Computed values

At the GGA-PBE level, YAl2BSb4 (space group P3m1) shows a volume of the unit cell of 236.9 Å³ and a number of atoms in the cell of 8.

At the GGA-PBEsol level, hcp Ni (space group P63/mmc) shows a volume of the unit cell (2 atoms) of 20.79 Å³.

According to r²SCAN, HgMgSeTe (space group R3m) has a volume of the unit cell (hexagonal axes) of 376.4 Å³ and a number of formula units Z of 3.

According to rVV10, Sn$_{2}$Se$_{3}$Te (space group Pmn2$_{1}$) (remark: doubtful: it relaxed to a cell whose proportions differ from the given one's by over 8%) has a volume of the unit cell (12 atoms) of 339.4 Å³.

At the GGA-PBEsol level, tetrataenite (NiFe) shows a volume of the unit cell (Z = 1) of 21.58 Å³.

According to r²SCAN, Cs$_{2}$Po (space group Fm-3m) has a volume of the unit cell (Z = 4) of 765.6 Å³.

At the r2SCAN+rVV10 level, barium nickel iridium iodide (Ba$_{2}$NiIrI) (space group P-6m2) shows a volume of the unit cell of 150.7 Å³ and a number of atoms in the cell of 5.

According to GGA-PBEsol, L10 ZnPt (space group P4/mmm) has a volume of the unit cell of 27.91 Å³, a number of atoms in the cell of 2 and a volume per atom of 13.96 Å³.

According to rigid-ion Morse (force field), ZnSiO$_{3}$ ilmenite has a volume of the unit cell (hexagonal axes, Z = 6) of 272.1 Å³.

According to r²SCAN, KIrCl$_{2}$F$_{4}$ (space group C2/c) has a volume of the unit cell (Z = 4) of 627.8 Å³.

According to GGA-PBEsol, AlGa$_{11}$ intermetallic (space group Cm) has a volume of the unit cell (24 atoms) of 519.6 Å³.

At the PET-MAD-S 1.6 (machine-learned potential) level, Nb$_{4}$Ru$_{5}$Ag intermetallic (space group C2/m) shows a volume of the unit cell (Z = 2) of 315.8 Å³ and a volume per atom of 15.79 Å³.